Simulation summary

At the BLYP level, Co₂PdNi₆ in C2/m, #12 shows a net magnetic moment of 0.8 μB per atom. According to r2SCAN, substitutional bismuth on the tantalum site (Bi_Ta) in TaNb₃Mo in P1̄, #2 (1-in-6 replacement) has a substitution energy of 0.7 eV. According to r2SCAN, Mg₈InAl₂ in Imm2, #44 has an interband ε2 (0.5 eV) of 60, an interband ε2 (0.75 eV) of 31, an interband ε2 (1 eV) of 50, an interband ε2 (1.25 eV) of 71, an interband ε2 (1.5 eV) of 60 and an interband ε2 (2 eV) of 28. Measurements on TiB (Pnma) find a band gap of 0 eV (a metal, no gap). At the PBEsol level, TiB in Pnma shows a theoretical band gap of 0.0 eV. According to r²SCAN+rVV10 with HSE06 band edges, antisite cesium on the sodium sublattice (Cs_Na) in double perovskite Cs₂NaErCl₆ (remark: further charges may be stable) has a unpaired electrons (charge +1) of 1 and a unpaired electrons (charge 0) of 0.00. According to RS-DDH, Hf₂SnSSe₅ in P3m1, #156 (+2.4% [112̄0] uniaxial strain, lateral dimensions fixed) has a theoretical smallest direct gap of 1.788 eV. According to r2SCAN, Gd2GeWO8 in I-4 has an effective density of valence states at 300 K of 1.1e+21 per cm³, a distance to the next valence band of its spin of 0.00 eV and a distance to the valence top of the other spin of 0.01 eV. At the r²SCAN+U level, Ra₂Cu₃O₄Cl₂ in I4/mmm, #139 shows a net magnetic moment of 0.1 μB per atom. According to r2SCAN, CaMgSn in Pnma, #62 has an interband onset of 0.87 eV, a sunlight absorbed by an opaque piece of 48 %, a daylight through a 10 nm film of 12 %, a width of hyperbolic range of 0.00 eV and a mean interband ε2 from 800 to 2500 nm of 3.3. At the r2SCAN level, yttrium calcium oxyborate in Cm, #8 shows a volume of 12 Å³ per atom. According to vdW-DF-cx, Ti2AlN in P63/mmc has a formation energy of -1.3 eV per atom. At the HSE06 level, Ta₅Re in P4/mmm, #123 shows a formation energy of -0.2 eV per atom. At the r²SCAN+U level, a random alloy of Ni₀.₅Fe₀.₅TiO₃ in R3̄, #148 shows a volume of 10 Å³ per atom. According to r2SCAN, NaZnAl₂N₃ in P2₁/c, #14 has a formation energy of -1.0 eV per atom. At the r2SCAN level, TiPN₃ in P1̄, #2 shows a theoretical band gap of 0.9 eV. According to r²SCAN with spin–orbit coupling, CrPd2Pt in P4/mmm has a magnetic anisotropy constant of -3.09 MJ/m³ and a magnetic anisotropy energy of -1.1 meV per magnetic atom. According to r2SCAN, Mg₆Ni₁₆Si₇ in Fm3̄m, #225 has a vibrational free energy (50 K) of 44 meV/atom, a vibrational free energy (100 K) of 43 meV/atom, a vibrational free energy (200 K) of 31 meV/atom, a vibrational free energy (298 K) of 10 meV/atom, a vibrational free energy (600 K) of -95 meV/atom and a vibrational free energy (1000 K) of -294 meV/atom. According to r2SCAN, Ti₂Pd₃Au₆ in C2/m, #12 has an interband ε2 (0.5 eV) of 63, an interband ε2 (0.75 eV) of 45, an interband ε2 (1 eV) of 32, an interband ε2 (1.25 eV) of 29, an interband ε2 (1.5 eV) of 26 and an interband ε2 (2 eV) of 26. At the r²SCAN+U level, Sr₃CoFe₂O₉ in C2/m, #12 shows a magnetisation of 0.75 T and a spin polarisation at Fermi level of 99 %. At the r2SCAN level, KFe₂GeN in Cmcm, #63 shows a net magnetic moment of 0.0 μB per atom. At the r2SCAN level, NiCu3 in Cmmm shows a plasma frequency of 7.08 eV, a rms Fermi velocity of 6.94 ×10⁵ m/s, a resistivity times mean free path of 7.33 ×10⁻¹⁶ Ω m², a lowest plasma frequency of 6.49 eV, a highest plasma frequency of 7.35 eV and a resistivity times mean free path along best axis of 6.55 ×10⁻¹⁶ Ω m². According to r2SCAN, Sc8Co2Ag in Imm2 has a shear modulus of 33.8 GPa, a Young's modulus of 87.4 GPa, a Poisson ratio of 0.29, a density of 4.36 g/cm³, a hydrostatic bulk modulus of 69.8 GPa and a universal anisotropy index of 0.17. At the r2SCAN level, an interstitial neon atom (Neᵢ) in RuSi₂ in Cmce, #64 shows a change of the cell's net moment with one Ne atom added of 0.00 μB. According to r2SCAN, CsCr₅S₈ in C2/m, #12 has a Neel temperature of 124 K, a mean field temperature of 295 K, a Curie Weiss temperature of 93 K, a magnon bandwidth of 74 meV, a fastest magnon speed of 7.3 km/s and a slowest magnon speed of 3.1 km/s. According to SevenNet-l3i5 (machine-learned potential), Rb2AcOsO6 in Fm-3m has a longitudinal speed of sound in a polycrystal of 4.781 km/s, a transverse speed of sound in a polycrystal of 2.607 km/s and an elastic Debye temperature of 337.4 K. According to LDA, Ta₂WN₃ in P6̄2c, #190 has a formation energy of -1.1 eV per atom. At the r²SCAN+rVV10 level, La₄NBrCl₄ in C2/m, #12 shows a states at the Fermi level of 0.076 per eV per atom. At the r2SCAN level, La2Pt4Sn3Bi in P-4m2 shows an electrons per atom (filled shells, Sn 5s) of 1.4, a band centre from the Fermi level (filled shells, Sn 5s) of -7.89 eV, an electrons per atom (filled shells, Sn 5p) of 2.7, a band centre from the Fermi level (filled shells, Sn 5p) of -3.37 eV, an electrons per atom (filled shells, Bi 6s) of 1.7 and a band centre from the Fermi level (filled shells, Bi 6s) of -11.52 eV. According to PET-OMat-S (machine-learned potential), Mg₃Cu₃As₄ in P4̄3m, #215 has a shear modulus (Hill average) of 16.90 GPa, a Young's modulus (Hill average) of 46.58 GPa, an elastic constant C11 of 86.48 GPa, an elastic constant C12 of 52.57 GPa, an elastic constant C44 of 16.86 GPa and a Poisson's ratio (Hill average) of 0.379. At the r²SCAN+rVV10 level, ordered Mg₀.₅Zn₀.₅Br₂ in C2/m, #12 shows a formation energy of -1.3 eV per atom. According to r²SCAN with spin–orbit coupling, holes in Sc₂TiO₅ in Cmc2₁, #36 has a highest power factor over relaxation time (300 K) of 12 ×10¹⁰ W/(m K² s), a highest power factor over relaxation time (600 K) of 27 ×10¹⁰ W/(m K² s) and a highest power factor over relaxation time (900 K) of 34 ×10¹⁰ W/(m K² s). According to EAM (force field), FePt6Ni in P4/mmm (-1% biaxial strain in the (001) plane) has an energy relative to the unstrained cell of 2.244 meV/atom and a mean in-plane stress, positive in tension of -2.614 GPa.